DFT results

Calculations on zinc germanium diarsenide (ZnGeAs₂) (space group F-43m, cubic) with r2SCAN+rVV10 yield a cell volume of 1440 Å³ and a number of atoms in the cell of 64.
With r2SCAN, we obtain for Sr₂PtIn₂As₃ (space group P-6m2, hexagonal) a cell volume (8 atoms) of 214.2 Å³ and a volume per atom of 26.77 Å³.
Calculations on AuNiSn₄ (space group P4/mmm, tetragonal) with PET-OMat-S (machine-learned potential) yield a cell volume of 141.0 Å³, a number of atoms in the cell of 6 and a volume per atom of 23.50 Å³.
Calculations on Co₄(CN₂)N₃ (space group P-4m2, tetragonal) with r2SCAN yield a cell volume (10 atoms) of 104.6 Å³.
Calculations on trihafnium tetranitride (Hf₃N₄) (space group P2₁/m, monoclinic) with r2SCAN yield a cell volume (14 atoms) of 190.0 Å³.
With HSE06, we obtain for magnesium fluorozirconate (MgZrF₆) (space group R-3, rhombohedral) a cell volume (hexagonal axes, 24 atoms) of 382.7 Å³.
Calculations on Rb₂SbClF₆ (space group C2/m, monoclinic) with r2SCAN yield a cell volume of 456.4 Å³ and a number of formula units Z of 2.
Calculations on rock-salt thulium monophosphide with r2SCAN yield a cell volume (Z = 4) of 173.4 Å³.
With r2SCAN, we obtain for MgPb₂SSe₂ (space group Cmc2₁, orthorhombic) a cell volume of 665.4 Å³ and a number of formula units Z of 4.
With r2SCAN+rVV10, we obtain for VPdSb₂ (space group P-3m1, trigonal) a cell volume of 82.52 Å³ and a number of atoms in the cell of 4.
Calculations on Sr₂PdAlGa₂ (space group P-6m2, hexagonal) with HSE06 yield a cell volume of 153.8 Å³ and a number of formula units Z of 1.
With PBEsol, we obtain for alpha-quartz SiO2 (space group P3221) a cell volume (Z = 3) of 115.4 Å³ and a volume per atom of 12.82 Å³.
With PET-OMat-S (machine-learned potential), we obtain for PdNiGe (space group P6₃/mmc, hexagonal) a cell volume (6 atoms) of 82.95 Å³.
With PBE+U, we obtain for Bi₃MnWO₉ (space group P2₁, monoclinic) a cell volume (Z = 2) of 391.4 Å³.
Calculations on B₂SbAs (space group P-4m2, tetragonal) with PET-MAD-S 1.6 (machine-learned potential) yield a cell volume of 63.30 Å³ and a number of formula units Z of 1.
With PBE, we obtain for LuPtAu (space group F-43m, cubic) a cell volume (Z = 4) of 280.2 Å³.
Calculations on InAlTe2 (space group R3m) with PBEsol yield a cell volume (hexagonal axes) of 327.7 Å³ and a number of formula units Z of 3.
Calculations on Zr₂RuHg (space group P4/mmm, tetragonal) with optB86b-vdW yield a cell volume of 77.17 Å³ and a number of atoms in the cell of 4.
With r2SCAN, we obtain for BiScO3 (space group Pcca) a cell volume of 302.4 Å³, a number of formula units Z of 4 and a volume per atom of 15.12 Å³.
Calculations on LaY₃Ni₄ (space group Cm, monoclinic) with N12 yield a cell volume of 323.2 Å³ and a number of atoms in the cell of 16.
With MACE-MPA-0 (machine-learned potential), we obtain for Ti₃NO₂ (space group P-3m1, trigonal) a cell volume of 58.80 Å³, a number of formula units Z of 1 and a volume per atom of 9.800 Å³.
With r2SCAN, we obtain for Eu₂Be₂SiO₇ (space group P-42₁m, tetragonal) a cell volume (Z = 2) of 263.0 Å³ and a volume per atom of 10.96 Å³.
With PET-OMAD-S+D3(BJ) (machine-learned potential), we obtain for cristobalite-type BPO4 (space group I-4) a cell volume (12 atoms) of 124.9 Å³ and a volume per atom of 10.41 Å³.
Calculations on MoSi2-type Au₂Al (space group I4/mmm, tetragonal) with EAM (force field) yield a cell volume (Z = 2) of 104.2 Å³.
With EAM (force field), we obtain for Ni₆Co₄CuAl (space group Imm2, orthorhombic) a cell volume (24 atoms) of 273.9 Å³.
With PBEsol, we obtain for TaW₃Rh₂ (space group Cmmm, orthorhombic) a cell volume (12 atoms) of 182.8 Å³ and a volume per atom of 15.24 Å³.
With LDA, we obtain for AlInN₂ (space group Pmma, orthorhombic) a cell volume (8 atoms) of 129.4 Å³ and a volume per atom of 16.17 Å³.
Calculations on chalcopyrite lithium indium ditelluride (space group I-42d, tetragonal) with PBE yield a cell volume (Z = 4) of 545.2 Å³.
With PBE, we obtain for platinum (Pt) a cell volume of 62.48 Å³ and a number of atoms in the cell of 4.
Calculations on Sc₆SbSe₅ (space group C2/m, monoclinic) with r2SCAN yield a cell volume (24 atoms) of 508.9 Å³.
Calculations on HfV3N2 (space group Amm2) with r2SCAN yield a cell volume of 140.6 Å³, a number of formula units Z of 2 and a volume per atom of 11.71 Å³.
Calculations on GeSi3 (space group P3m1) with PBEsol yield a cell volume of 82.92 Å³, a number of formula units Z of 1 and a volume per atom of 20.73 Å³.